DFT results

Crystal	Symmetry	Method	Remark	Result	expt.
RbGaS2	No. 15	HSE06 hybrid DFT	-	electronic permittivity 3.92; refractive index 1.98; birefringence 0.077; reflectance below the gap 0.108; electronic polarisability 12.2 Å³ per formula unit	-
Ca3Cu2O5	No. 71	PBEsol+U	-	electronic permittivity 6.96; ionic permittivity 9.52; refractive index 2.64; birefringence 1.180; reflectance below the gap 0.203; electronic polarisability 19.1 Å³ per formula unit	-
Sr3Te4O11	No. 2	r2SCAN meta-GGA	-	electronic permittivity 3.71; ionic permittivity 10.9; refractive index 1.93; birefringence 0.191; reflectance below the gap 0.100; electronic polarisability 34.2 Å³ per formula unit	-
CsNaTiO3	No. 63	HSE06 hybrid DFT	-	electronic permittivity 3.27; refractive index 1.81; birefringence 0.182; reflectance below the gap 0.083; electronic polarisability 9.75 Å³ per formula unit	-
Ca2MgBi2	No. 36	r²SCAN and r²SCAN+rVV10	-	electronic permittivity 11.1; ionic permittivity 8.17; refractive index 3.33; birefringence 0.047; reflectance below the gap 0.289; electronic polarisability 28.5 Å³ per formula unit	-
MgZnO2	No. 156	r2SCAN meta-GGA	-	electronic permittivity 3.67; ionic permittivity 7.28; refractive index 1.92; birefringence 0.037; reflectance below the gap 0.099; electronic polarisability 4.81 Å³ per formula unit	-
Ba2FeInO5	No. 74	r²SCAN+U and HSE06	-	electronic permittivity 4.07; ionic permittivity 12.5; refractive index 2.02; birefringence 0.029; reflectance below the gap 0.114; electronic polarisability 17.3 Å³ per formula unit	-
Bi4Si3O12	I-43d	PBE0	-	electronic permittivity 3.67	-
CoAuS2	No. 166	HSE06 hybrid DFT	-	electronic permittivity 10.5; refractive index 3.23; birefringence 0.038; reflectance below the gap 0.278; electronic polarisability 12.2 Å³ per formula unit	-
Ca4Mg4Fe3H22	No. 215	HSE06 hybrid DFT	-	electronic permittivity 4.09; refractive index 2.02; birefringence 0.000; reflectance below the gap 0.114; electronic polarisability 35.4 Å³ per formula unit	-
Ca3HgTi4O12	No. 105	r²SCANh	-	electronic permittivity 5.59; lowest optical vibration at Γ -129 cm⁻¹; highest vibration at Γ, with the longitudinal shift 827 cm⁻¹	-
GdTa7O19	No. 188	HSE06 hybrid DFT	-	electronic permittivity 4.68; refractive index 2.16; birefringence 0.058; reflectance below the gap 0.135; electronic polarisability 43.9 Å³ per formula unit	-
tetragonal zircon BiVO4	I41/amd	HSE06 hybrid DFT	-	electronic permittivity 4.95; lowest optical vibration at Γ 56 cm⁻¹; highest vibration at Γ, with the longitudinal shift 952 cm⁻¹	-
Cd2Ta2O7	Fd-3m	HSE06 hybrid DFT	-	electronic permittivity 4.73; refractive index 2.17; birefringence 0.000; reflectance below the gap 0.137; electronic polarisability 18.5 Å³ per formula unit	-
Ga2SiTe	I-42d	HSE06 hybrid DFT	-	electronic permittivity 11.4; refractive index 3.37; birefringence 0.031; reflectance below the gap 0.295; electronic polarisability 18.9 Å³ per formula unit	-
KCrF6	No. 148	r²SCAN+U and HSE06	has imaginary modes	electronic permittivity 2.41; refractive index 1.55; birefringence 0.017; reflectance below the gap 0.047; electronic polarisability 8.42 Å³ per formula unit; highest polar longitudinal frequency 757 cm-1	-
BaHf2O5	No. 12	HSE06 hybrid DFT	-	electronic permittivity 3.74; refractive index 1.93; birefringence 0.020; reflectance below the gap 0.101; electronic polarisability 13.6 Å³ per formula unit	-
Ti3V2O9	No. 15	r²SCAN+U and HSE06	-	electronic permittivity 5.91; ionic permittivity 40.3; refractive index 2.43; birefringence 0.105; reflectance below the gap 0.174; electronic polarisability 21.5 Å³ per formula unit	-
Mg2MnVO6	No. 1	HSE06 hybrid DFT	-	electronic permittivity 5.63; refractive index 2.37; birefringence 0.171; reflectance below the gap 0.166; electronic polarisability 14.4 Å³ per formula unit	-
Ba3Gd4O9	No. 155	r²SCAN and HSE06	has imaginary modes	electronic permittivity 3.78; refractive index 1.94; birefringence 0.013; reflectance below the gap 0.103; electronic polarisability 32.5 Å³ per formula unit; highest polar longitudinal frequency 644 cm-1	-
K2ZrGe2O7	C2/c	r2SCAN meta-GGA	-	electronic permittivity 3.21; ionic permittivity 8.88; refractive index 1.79; birefringence 0.074; reflectance below the gap 0.080; electronic polarisability 17.6 Å³ per formula unit	-
Ba7In2Se6F8	No. 12	r2SCAN meta-GGA	-	electronic permittivity 4.37; ionic permittivity 9.71; refractive index 2.09; birefringence 0.128; reflectance below the gap 0.125; electronic polarisability 70.5 Å³ per formula unit	-
magnesium fluoride	No. 205	r2SCAN meta-GGA	-	electronic permittivity 2.05; ionic permittivity 6.79; refractive index 1.43; birefringence 0.000; reflectance below the gap 0.031; electronic polarisability 1.85 Å³ per formula unit	MgF2 (P42/mnm): refractive index = 1.38 (approximate), size of the birefringence = 0.012 (single crystal, at 589.3 nm); MgF2 (rutile, P42/mnm): electronic permittivity = 1.9
CdBeSe2	No. 26	r2SCAN meta-GGA	-	electronic permittivity 6.08; ionic permittivity 3.21; refractive index 2.47; birefringence 0.082; reflectance below the gap 0.179; electronic polarisability 13.4 Å³ per formula unit	-
Pb2PdCl6	P21/c	r²SCAN and r²SCAN+rVV10	-	electronic permittivity 5.08; ionic permittivity 17.1; refractive index 2.25; birefringence 0.108; reflectance below the gap 0.148; electronic polarisability 31.1 Å³ per formula unit	-
ZnAlSbTe	No. 31	HSE06 hybrid DFT	-	electronic permittivity 8.66; lowest optical vibration at Γ 53 cm⁻¹; highest vibration at Γ, with the longitudinal shift 340 cm⁻¹	-
Sr4BiO7	No. 4	HSE06 hybrid DFT	-	electronic permittivity 3.67; refractive index 1.92; birefringence 0.076; reflectance below the gap 0.099; electronic polarisability 21.8 Å³ per formula unit	-
Ba5Hf4S13	I4/mmm	r²SCAN and r²SCAN+rVV10	-	electronic permittivity 7.18; ionic permittivity 41.5; refractive index 2.68; birefringence 0.080; reflectance below the gap 0.208; electronic polarisability 89.9 Å³ per formula unit	-
YCrF6	Fm-3m	HSE06 hybrid DFT	-	electronic permittivity 2.03; refractive index 1.43; birefringence 0.000; reflectance below the gap 0.031; electronic polarisability 8.29 Å³ per formula unit	-
BiCo2F9	No. 5	r²SCAN+U and HSE06	-	electronic permittivity 2.91; ionic permittivity 7.29; refractive index 1.71; birefringence 0.096; reflectance below the gap 0.068; electronic polarisability 15.3 Å³ per formula unit	-
SnBrCl	No. 62	HSE06 hybrid DFT	-	electronic permittivity 5.02; refractive index 2.24; birefringence 0.234; reflectance below the gap 0.147; electronic polarisability 11.6 Å³ per formula unit	-
orthorhombic perovskite lanthanum gallate	-	r2SCAN meta-GGA	-	electronic permittivity 4.63; ionic permittivity 22.4; refractive index 2.15; birefringence 0.035; reflectance below the gap 0.134; electronic polarisability 7.73 Å³ per formula unit	-